{"formula": "BeSO4", "sg": "I-4", "case": "at 300 K", "xc": "r2SCAN", "third-order force as a percentage of the second-order force for classical thermal displacements": 12, "four-phonon percentage of the total scattering rate of heat-carrying phonons": 25, "percent of lattice heat conduction due to interband phonon tunneling": 1}
{"formula": "Sc2Pt2SbAs", "sg": "#6", "xc": "r2SCAN", "energy above the ground-state hull [meV/atom]": 23, "atomisation energy per atom [eV/atom]": 5.40, "crystallographic density Dx [g/cc]": 9.22, "formation energy with SOC [eV/atom]": -1.250}